| Crystal | Space group | Theory | Result |
|---|---|---|---|
| V$_{2}$BC | Amm2, #38 | MACE-MPA-0 (machine-learned potential) | lowest ω$_{opt}$(Γ) (< 0 if imaginary) 179.4 cm⁻¹ |
| HSbSe2 | C2/m | HSE06+D3 | volume 24.2 A^3/atom |